Computed values

## Y₂Cu₃In₅ in Ibam
r²SCAN results
E_hull: 75 meV/atom
energy of cohesion: 3.52 eV atom⁻¹
D(E_F): 0.37 per eV per atom
unenhanced Sommerfeld coefficient γ: 8.6 mJ/(mol K²)
ρ_calc: 7.38 g cm⁻³

## Ba3Mg2Au4 in C2/m
r²SCAN results
E_hull: 40 meV/atom
energy of cohesion: 3.25 eV atom⁻¹
D(E_F): 0.68 per eV per atom
unenhanced Sommerfeld coefficient γ: 14.31 mJ/(mol K²)
ρ_calc: 7.87 g cm⁻³
formation energy with SOC: -0.672 eV atom⁻¹

## Ba6P2I3Br in C2/m
r²SCAN+rVV10 results
E_hull: 0.0 meV/atom
energy of cohesion: 3.93 eV atom⁻¹
D(E_F): 0.41 per eV per atom
unenhanced Sommerfeld coefficient γ: 11.5 mJ/(mol K²)
ρ_calc: 4.79 g cm⁻³
formation energy with SOC: -1.737 eV atom⁻¹

## Y2Ag3Au2 in Cmmm
r²SCAN results
E_hull: 83 meV/atom
energy of cohesion: 3.86 eV atom⁻¹
D(E_F): 0.41 per eV per atom
unenhanced Sommerfeld coefficient γ: 6.72 mJ/(mol K²)
ρ_calc: 9.94 g cm⁻³
formation energy with SOC: -0.490 eV atom⁻¹

## HfTiAl2 in P4/mmm
r²SCAN results
E_hull: 69 meV/atom
energy of cohesion: 4.96 eV atom⁻¹
D(E_F): 0.75 per eV per atom
unenhanced Sommerfeld coefficient γ: 7.04 mJ/(mol K²)
ρ_calc: 6.70 g cm⁻³
formation energy with SOC: -0.399 eV atom⁻¹

## europium polonide (EuPo) in Fm3̄m
r²SCAN+rVV10 results
E_hull: 0.0 meV/atom
energy of cohesion: 4.10 eV atom⁻¹
D(E_F): 0.13 per eV per atom
unenhanced Sommerfeld coefficient γ: 0.62 mJ/(mol K²)
ρ_calc: 8.08 g cm⁻³
formation energy with SOC: -1.569 eV atom⁻¹

## SrFe2PN in Cmcm
r²SCAN results
E_hull: 45 meV/atom
energy of cohesion: 4.56 eV atom⁻¹
D(E_F): 0.13 per eV per atom
unenhanced Sommerfeld coefficient γ: 1.50 mJ/(mol K²)
ρ_calc: 5.60 g cm⁻³

## Y3CuAg2 in P4/mmm
r²SCAN results
E_hull: 10 meV/atom
energy of cohesion: 3.95 eV atom⁻¹
D(E_F): 0.55 per eV per atom
unenhanced Sommerfeld coefficient γ: 7.80 mJ/(mol K²)
ρ_calc: 6.63 g cm⁻³

## Sc₄GaAlO in Cmcm
r²SCAN results
E_hull: 87 meV/atom
energy of cohesion: 4.86 eV atom⁻¹
D(E_F): 0.20 per eV per atom
unenhanced Sommerfeld coefficient γ: 3.36 mJ/(mol K²)
ρ_calc: 3.67 g cm⁻³

## CsK₂CeI₈ in P2/m
r²SCAN+rVV10 results
E_hull: 38 meV/atom
energy of cohesion: 2.97 eV atom⁻¹
D(E_F): 0.31 per eV per atom
unenhanced Sommerfeld coefficient γ: 8.8 mJ/(mol K²)
ρ_calc: 4.45 g cm⁻³
formation energy with SOC: -1.409 eV atom⁻¹

## La₂Pt₁₅Au₂ in R3̄m
r²SCAN results
E_hull: 35 meV/atom
energy of cohesion: 5.75 eV atom⁻¹
D(E_F): 0.71 per eV per atom
unenhanced Sommerfeld coefficient γ: 31.9 mJ/(mol K²)
ρ_calc: 17.78 g cm⁻³
formation energy with SOC: -0.470 eV atom⁻¹

## V₆SiP in Pm3̄
r²SCAN results
E_hull: 6 meV/atom
energy of cohesion: 5.13 eV atom⁻¹
D(E_F): 1.14 per eV per atom
unenhanced Sommerfeld coefficient γ: 21.44 mJ/(mol K²)
ρ_calc: 6.06 g cm⁻³

## Sc₄AgAl₃ in I4/mmm
r²SCAN results
E_hull: 9 meV/atom
energy of cohesion: 4.14 eV atom⁻¹
D(E_F): 0.60 per eV per atom
unenhanced Sommerfeld coefficient γ: 11.28 mJ/(mol K²)
ρ_calc: 3.90 g cm⁻³

## Y₃Ni₂Ga₂ in Pbcm
r²SCAN results
E_hull: 20 meV/atom
energy of cohesion: 4.50 eV atom⁻¹
D(E_F): 0.76 per eV per atom
unenhanced Sommerfeld coefficient γ: 12.53 mJ/(mol K²)
ρ_calc: 6.25 g cm⁻³

## Ca₄Rh₇As₆ in Im3̄m
r²SCAN results
E_hull: 9 meV/atom
energy of cohesion: 4.66 eV atom⁻¹
D(E_F): 0.38 per eV per atom
unenhanced Sommerfeld coefficient γ: 15.1 mJ/(mol K²)
ρ_calc: 7.61 g cm⁻³

## La₆Ni₃Ag in P2₁/m
r²SCAN results
E_hull: 61 meV/atom
energy of cohesion: 4.22 eV atom⁻¹
D(E_F): 0.90 per eV per atom
unenhanced Sommerfeld coefficient γ: 21.3 mJ/(mol K²)
ρ_calc: 6.46 g cm⁻³

## MgCu2Ga in P63/mmc
r²SCAN results
E_hull: 29 meV/atom
energy of cohesion: 3.27 eV atom⁻¹
D(E_F): 0.24 per eV per atom
unenhanced Sommerfeld coefficient γ: 2.32 mJ/(mol K²)
ρ_calc: 6.26 g cm⁻³

## Ag₃MnF₈ in C222
r²SCAN+U results
E_hull: 75 meV/atom
D(E_F): 0.48 per eV per atom
unenhanced Sommerfeld coefficient γ: 13.7 mJ/(mol K²)
ρ_calc: 4.40 g cm⁻³

## CaPt2O6 in P-31m
r²SCAN results
E_hull: 80 meV/atom
energy of cohesion: 4.53 eV atom⁻¹
D(E_F): 0.63 per eV per atom
unenhanced Sommerfeld coefficient γ: 13.41 mJ/(mol K²)
ρ_calc: 7.52 g cm⁻³
formation energy with SOC: -1.175 eV atom⁻¹

## La₆Co₃Ag in P2₁/m
r²SCAN results
E_hull: 98 meV/atom
energy of cohesion: 4.07 eV atom⁻¹
D(E_F): 0.66 per eV per atom
unenhanced Sommerfeld coefficient γ: 15.6 mJ/(mol K²)
ρ_calc: 6.63 g cm⁻³

## BaSrIr2 in Amm2
r²SCAN results
E_hull: 36 meV/atom
energy of cohesion: 4.82 eV atom⁻¹
D(E_F): 0.42 per eV per atom
unenhanced Sommerfeld coefficient γ: 3.96 mJ/(mol K²)
ρ_calc: 8.57 g cm⁻³
formation energy with SOC: -0.289 eV atom⁻¹

## LaNbRu in P4/nmm
r²SCAN results
E_hull: 87 meV/atom
energy of cohesion: 5.76 eV atom⁻¹
D(E_F): 1.00 per eV per atom
unenhanced Sommerfeld coefficient γ: 7.08 mJ/(mol K²)
ρ_calc: 7.97 g cm⁻³

## TaPd5P in P4/mmm
r²SCAN results
E_hull: 68 meV/atom
energy of cohesion: 5.00 eV atom⁻¹
D(E_F): 0.59 per eV per atom
unenhanced Sommerfeld coefficient γ: 9.73 mJ/(mol K²)
ρ_calc: 11.56 g cm⁻³
formation energy with SOC: -0.452 eV atom⁻¹

## Ca2Ir2Ga3Al in Cm
r²SCAN results
E_hull: 84 meV/atom
energy of cohesion: 4.51 eV atom⁻¹
D(E_F): 0.47 per eV per atom
unenhanced Sommerfeld coefficient γ: 8.96 mJ/(mol K²)
ρ_calc: 7.46 g cm⁻³
formation energy with SOC: -0.681 eV atom⁻¹